Simulation summary

Calculations on monoclinic AuAsOS (P21) with r²SCAN yield a strongest infrared line of 663 cm-1, a strongest infrared line's intensity of 1313 km/mol, a total infrared intensity of 2312 km/mol and a highest polar longitudinal frequency of 818 cm-1. Calculations on α-V2O5 (Pmmn) with r²SCAN+rVV10 and r²SCAN yield an electron Frohlich coupling of 2.80, an electron polaron binding of 255 meV, a hole Frohlich coupling of 3.08 and a hole polaron binding of 290 meV. With GGA-PBEsol, we obtain for a neutral Fe-on-Ge antisite (Fe(Ge)) (next to 6 Fe) in monoclinic Fe5CoGe6 (P2/m) (pure-element reservoirs, 24-atom supercell) a defect formation energy of 1.29 eV. With r²SCAN, we obtain for rhombohedral RbPd2O3 (R-3m) (at T = 600 K) a median free path (heat carriers) of 7.6 nm, a median speed (heat carriers) of 2.4 km/s and a median lifetime (heat carriers) of 3.4 ps. Calculations on monoclinic Pb2MgCdSn2Se6 (C2) (-1.5% biaxial (010) strain at constant perpendicular cell length) with HSE yield a calculated band gap of 0.48 eV. Calculations on trigonal Sc3PBi2 (P-3m1) with r²SCAN yield an energy of formation of -1.09 eV per atom. With r²SCAN+U, we obtain for rhombohedral Ba7Ca2Mn3V2O20 (R-3m) an energy above hull of 0.0 meV/atom and a density of 5.33 g/cm³. Calculations on CsMo3O9 (C2/m) with r²SCAN+U yield an energy above hull of 34 meV/atom and a density of 4.63 g/cm³. Calculations on orthorhombic Er4BSe3 (Cmmm) with Meep, on r²SCAN yield a wire-grid extinction ratio at 365 nm of 11.6 dB and a wire-grid transmittance at 365 nm of 75 %. Calculations on Cr3NiB2 (Fmm2) with r²SCAN yield a resistivity times mean free path along worst axis of 49.2 ×10⁻¹⁶ Ω m². With r²SCAN+SOC, we obtain for holes in In4SnS8 (R3m) (remark: The undoped crystal's own electrons and holes change the coefficient by 10 μV/K or more up to 10¹⁸ per cm³ at 600 K and up to 10¹⁹ at 900 K, and the second set's often at heavier doping and lower temperature too. Those values, of which some even have their sign reversed, hang on the gap, and on giving electrons and holes the same relaxation time. r2SCAN usually makes a gap too narrow. HSE06 gives these bands a gap of 1.26 eV) a Seebeck coefficient at 900 K (doping 1e+18 per cm³) of -306 μV/K, a Seebeck coefficient at 900 K (doping 1e+19 per cm³) of 373 μV/K, a Seebeck coefficient at 900 K (doping 1e+20 per cm³) of 440 μV/K and a Seebeck coefficient at 900 K (doping 1e+21 per cm³) of 248 μV/K. Calculations on Ag3Sn2Ge3P6 (I-43m) with r²SCAN yield a mean Bader basin volume (Ag) of 19.4 Å³, a mean Bader basin volume (Sn) of 23.0 Å³, a mean Bader basin volume (Ge) of 16.3 Å³ and a mean Bader basin volume (P) of 23.3 Å³. With r²SCAN, we obtain for beta-Zr2N2S a highest polar longitudinal frequency of 694 cm-1. Calculations on MgGaAlO4 (P4122) with r²SCAN (remark: without LO-TO splitting) yield a top optical phonon of 762 cm⁻¹. Calculations on HfTi2Sn (Pmmm) with AM05 yield a density of states within about 0.2 eV of the Fermi level of 1.101 states/eV per atom and a mean Fermi velocity of 2.652 10⁵ m/s. Calculations on I4/mmm NbPd3(112) on P-6m2 WC(11-20) with r²SCAN+rVV10 yield a work of separation of 4.95 J/m², a shortest distance across of 2.28 Å and a contact potential of 0.0738 eV. With HSE, we obtain for tetragonal Ba4HfTi3O12 (I4mm) a volume of 13.2 Å³ per atom. With r²SCAN, we obtain for BaTaAsO6 (P312) an elastic constant (C11) of 234 GPa, an elastic constant (C12) of 117 GPa, an elastic constant (C13) of 55.2 GPa, an elastic constant (C33) of 119 GPa, an elastic constant (C44) of 36.1 GPa and an elastic constant (C15) of 18.7 GPa. With r²SCAN, we obtain for CsRb3Mg2Pb2 (Pm) (at 300 K) a cubic forces at classical thermal displacements percent of harmonic of 26, a four phonon percent of heat carrying phonons scattering of 16 and a tunnelling percent of conductivity of 12. Calculations on negative charge carriers (e⁻) in monoclinic Zr3Pd4As4 (Pm) with HSE06+SOC yield a Seebeck coefficient at 600 K (doping 1e+18 per cm³) of -4 μV/K, a Seebeck coefficient at 600 K (doping 1e+19 per cm³) of -4 μV/K, a Seebeck coefficient at 600 K (doping 1e+20 per cm³) of -7 μV/K and a Seebeck coefficient at 600 K (doping 1e+21 per cm³) of -23 μV/K. With r²SCAN, we obtain for monoclinic TiTa2Nb6 (C2/m) an electrons per atom (filled shells, Ti 3d) of 2.7, a band centre from the Fermi level (filled shells, Ti 3d) of -1.25 eV, an electrons per atom (filled shells, Ta 5d) of 3.9, a band centre from the Fermi level (filled shells, Ta 5d) of -1.70 eV, an electrons per atom (filled shells, Nb 4d) of 4.3 and a band centre from the Fermi level (filled shells, Nb 4d) of -1.66 eV. Calculations on hexagonal Ca5LaIn3 (P63/mcm) with r²SCAN yield an electrons per atom (filled shells, La 5d) of 2.2, a band centre from the Fermi level (filled shells, La 5d) of -1.19 eV, an electrons per atom (filled shells, La 4f) of 0.1, a band centre from the Fermi level (filled shells, La 4f) of -0.60 eV, an electrons per atom (filled shells, In 5s) of 1.5 and a band centre from the Fermi level (filled shells, In 5s) of -5.12 eV. Calculations on In4Te3Se (P2/c) with r²SCAN+rVV10 yield a states at Fermi level with spin-orbit coupling of 0.47 per eV per atom. With r²SCAN+rVV10, we obtain for Ba2GaGeAs (P21/m) an elastic constant (C11) of 32.5 GPa, an elastic constant (C12) of 14.5 GPa, an elastic constant (C13) of 23.8 GPa, an elastic constant (C22) of 80.2 GPa, an elastic constant (C23) of 18.4 GPa and an elastic constant (C33) of 52.5 GPa. Calculations on monoclinic LuRhF7 (P21) with HSE yield a calculated band gap of 2.27 eV. With r²SCAN, we obtain for orthorhombic Cu6AuZn5 (Immm) a volume of 12.8 Å³ per atom. With r²SCAN+rVV10, we obtain for rhombohedral Mg2TeS (R3m) a net moment of 0.00 μB per atom. With r²SCAN, we obtain for tetragonal Mg14ZnIn (P4/mmm) an absorption of a small sphere in water (400 to 700 nm) of 5.0 μm²/μm³ and an absorption of a small sphere in water (700 to 1350 nm) of 1.1 μm²/μm³. With r²SCAN, we obtain for Ni8GeSi7 (P-1) (at 300 K) a frequency below which heat is carried (50%) of 73 cm-1 and a frequency below which heat is carried (90%) of 135 cm-1. With HSE, we obtain for tetragonal CuHgBe5AlTe8 (P-42m) a calculated least direct gap of 2.03 eV and a calculated band gap with spin-orbit coupling of 1.76 eV. Calculations on the Sn(101)/Y2SiO5(20-1) interface with r²SCAN+rVV10 yield a shortest distance across of 2.10 Å and an interface dipole of 1.02 eV. With r²SCAN+rVV10, we obtain for Cs2TlInI6 (Fm-3m) a net moment of 0.00 μB per atom.